With r²SCAN, we obtain for Ni₃S₄ (C2/m) a mean Bader basin volume (Ni) of 9.5 Å³ and a mean Bader basin volume (S) of 18.6 Å³.